Measurements on Dy (P63/mmc) find a longitudinal speed of sound of 3000 m/s, or 3 km/s (hcp), a transverse speed of sound of 1.78 km/s and a Debye temperature of 186 K. hcp Dy in P6₃/mmc was studied in RPBE, where its longitudinal velocity of sound equals 3.02 km s⁻¹, its transverse sound velocity equals 1.80 km s⁻¹ and its Debye characteristic temperature equals 184 K.